Simulation summary

Q: What does DFT (PBEsol) give for W2AlSb3 (P-4m2)?
A: The c-axis resistivity scaling figure of merit (ρ_0λ) is 32.81 10⁻¹⁶ Ω m².

Q: What does r2SCAN meta-GGA give for HfCdZn (P4/nmm)?
A: The c-axis resistivity scaling figure of merit (ρ_0λ) is 25.12 10⁻¹⁶ Ω m².

Task: estimate the DFT (PBEsol) result for Cu3InAl2 (P4/mmm).
Answer: c-axis resistivity scaling figure of merit (ρ_0λ) 10.44 10⁻¹⁶ Ω m²

Task: estimate the DFT (PBEsol) result for Y4HfRu (P4/mmm) (fixed Sc4HfRu cell).
Answer: c-axis resistivity scaling figure of merit (ρ_0λ) 17.67 10⁻¹⁶ Ω m²